Calculated properties

compound & space group & system & functional & remark & result \\
\hline
Sc4CuC2S & P-6m2 & - & r2SCAN meta-GGA & - & Sc 3d partial density of states at the Fermi level per eV per Sc atom 0.61; Cu 3d partial density of states at the Fermi level per eV per Cu atom 0.057; C 2p partial density of states at the Fermi level per eV per C atom 0.050; S 3p partial density of states at the Fermi level per eV per S atom 0.027 \\
(10-11)-oriented trigonal CaCl2·6H2O surface & P321 & top layer H, then O (out of HO2), H and Cl and, on the other side, top layer H, then HO (out of HO2), H, H, O and H & r2SCAN+rVV10 & - & averaged surface energy E_surf 0.30 J/m²; mean tensile surface stress averaged over in-plane directions 0.4 N/m \\
triclinic CuGaBrCl3 & P1 & - & r2SCAN+rVV10 & - & EFG Vzz (Cu) -0.86 ×10²¹ V/m²; EFG asymmetry (Cu) 0.85; magnitude of CQ(Cu) 4.59 MHz; position of the highest-frequency peak in the copper NQR spectrum 2.55 MHz; EFG Vzz (Ga) -0.21 ×10²¹ V/m²; EFG asymmetry (Ga) 0.87 \\
(11-20)-oriented rhombohedral Ba2MgAu6Si surface & R-3m & 13.5 Å film & HISS & doubtful: it includes the strain energy of another functional's geometry & surface energy γ 0.6 J/m² \\
orthorhombic Sr3Ag4Zn4 & Immm & - & r2SCAN meta-GGA & - & real dielectric function ε1(633 nm) -13; imaginary dielectric function ε2(633 nm) 9.7 \\
monoclinic Fe4NiPd3 & C2/m & - & r2SCAN meta-GGA & - & magnetic moment 1.7 Bohr magnetons per atom \\
Sc6Ni16Ge7 & Fm-3m & - & r2SCAN meta-GGA & - & N(EF) 0.66 per eV per atom \\
tetragonal MgZnGeSe4 & I-4 & - & r2SCAN meta-GGA & - & V/N 25 Å^3/atom \\
(1 0 3)-oriented tetragonal CeIr2Si surface & I41/amd & top layer Ce, then Ir, Ce and Si & r2SCAN meta-GGA & - & workfunction 3.2 eV \\
(10-11)-oriented trigonal NiAuBi2 surface & P-3m1 & top layer half a layer of Ni, then Bi & r2SCAN meta-GGA & - & directionally averaged tensile surface stress 0.2 N/m \\
HfSiO4 & I41/amd & Si on Hf's site next to a vacancy of Hf & r2SCAN meta-GGA & - & metastable (2−/3−) thermodynamic transition level above the valence band edge 0.92 eV \\
AlB2-type VB2 & P6/mmm & +4.5% shear strain between [0001] and [1-100] & PET-MAD-S 1.6 (machine-learned potential) & - & lowest q = 0 optical phonon frequency ν_opt (minus sign if imaginary) 417.7 cm⁻¹ \\